Formula; Space group; Case; Method; Remark; Result
monoclinic hafnia; P21/c; pair made of a lutetium dopant on a hafnium site and a magnesium dopant on a hafnium site; HSE06; "the host may rearrange around Lu_Hf–Mg_Hf(0); the host may rearrange around Mg_Hf(+1)"; E_bind ((Lu_Hf-Mg_Hf)⁰ formed from Lu_Hf⁻ + Mg_Hf⁺, energy cost of separating the pair) 0.71 eV
monoclinic BiP2Sc6Se3; C2/m; -; r2SCAN; -; "CIE L* 63; CIELAB a* -1; b* coordinate in CIELAB colour space -2; colour coordinate C* (CIELAB) 2"